Computed values

We ran DFT-r2SCAN on a (001)-oriented orthorhombic Na2S2O6·2H2O surface (Pnma) (top layer 2 H, then O) and found that its change in distance of the outermost H atoms from the slab midplane on relaxation is 0.17 Å.
We ran DFT-r2SCAN on a (0001)-oriented rhombohedral MgRhF6 surface (R-3) (top layer half a layer of Mg, then 3 F) and found that its change in distance of the outermost Mg atoms from the slab midplane on relaxation is -2.11 Å.
We ran DFT-r2SCAN on a (001)-oriented orthorhombic NbCoP surface (Pnma) (top layer Nb, then P) and found that its change in distance of the outermost Nb atoms from the slab midplane on relaxation is -0.12 Å.
When a (11-22)-oriented trigonal Ba3Ga2ZrO8 surface (P-3m1) (top layer Ga, then BaO) is calculated with DFT-r2SCAN, the change in distance of the outermost Ga atoms from the slab midplane on relaxation is -0.69 Å.
We ran DFT-r2SCAN on a (110)-oriented tetragonal Pt3Ga surface (I4/mcm) (top layer half a layer of Pt, then Pt) and found that its change in distance of the outermost Pt atoms from the slab midplane on relaxation is -0.28 Å.
When the (100) surface of parawollastonite (CaSiO3) (P21/c) (ending in O over Si, 2 O and O) is calculated with DFT-r2SCAN, the change in distance of the outermost O atoms from the slab midplane on relaxation is -0.62 Å.
We ran DFT-r2SCAN on a (10-10)-oriented hexagonal TaMn2 surface (P6_3/mmc) (top layer half a layer of Mn, then 2 Mn and 2 Ta) and found that its change in distance of the outermost Mn atoms from the slab midplane on relaxation is 0.06 Å.
When the (110) surface of CoS2 (Pa-3) (ending in S over Co2S2) is calculated with DFT-r2SCAN, the change in distance of the outermost S atoms from the slab midplane on relaxation is -0.21 Å.
When the (001) surface of Pd2Al (Pnma) (ending in Pd over Al) is calculated with DFT-r2SCAN, the change in distance of the outermost Pd atoms from the slab midplane on relaxation is -0.13 Å.
We ran DFT-r2SCAN on the (11-1) surface of triclinic V2S3 (vanadium(III) sulfide) (P-1) (top layer 3 S, then 4 V) and found that its change in distance of the outermost S atoms from the slab midplane on relaxation is 0.09 Å.
We ran DFT-r2SCAN on a (10-11)-oriented trigonal CaBe2As2 surface (P-3m1) (top layer Be, then As) and found that its change in distance of the outermost Be atoms from the slab midplane on relaxation is -0.56 Å.
We ran r²SCAN+rVV10 on a (001)-oriented monoclinic Ba2SiSe4 surface (P2_1/m) (top layer Ba, then Se) and found that its change in distance of the outermost Ba atoms from the slab midplane on relaxation is -0.40 Å.